First-principles data

According to HISS, monoclinic InAg₆ (No. 12) has a volume of 18.2 Å³ per atom.
At the PET-OMAD-S (machine-learned potential) level, ZrTaC2 (P4mm) shows a volume of 11.7 Å³ per atom.
According to DFT-r2SCAN, hexagonal In₃Mg₆Ca₂ (No. 189) has a volume of 26.9 Å³ per atom.
According to r2SCAN+rVV10, Rb2SrPbCl6 (P21/c) has a volume of 32.5 Å³ per atom.
According to DFT-r2SCAN, cubic SnPa₃K₄O₁₂ (No. 229) has a volume of 15.8 Å³ per atom.
At the r2SCAN+rVV10 level, Ta5Se2 (I4/mmm) shows a volume of 18.8 Å³ per atom.
According to HISS, AuCd-type PtMo has a volume of 14.8 Å³ per atom.
At the GFN1-xTB (tight binding) level, cubic HgBe₃Te₄ (No. 215) (ε_biax = +3% in the (110) plane) shows a volume of 24.9 Å³ per atom.